Calculated properties

Crystal & Space group & Theory & Remark & Result \\
\hline
amorphous Si27.5La13.5O26.6N32.5 & - & r2SCAN+rVV10 & a learned potential made the glass; this method failed its lab check; its conductivities tend to be low & Allen–Feldman (AF) thermal conductivity at T = 300 K 0.737 W/m·K; thermal diffusivity a (T = 300 K) 0.371 mm²/s \\
Pt14MnTa & P4/mmm, tetragonal & r²SCAN & - & Ta 5d orbital occupancy per atom 3.7; centre of gravity of the occupied Ta 5d states with respect to the Fermi energy -4.00 eV; Mn 3d orbital occupancy per atom 5.5; centre of gravity of the occupied Mn 3d states with respect to the Fermi energy -2.90 eV; Pt 5d orbital occupancy per atom 8.9; centre of gravity of the occupied Pt 5d states with respect to the Fermi energy -3.47 eV \\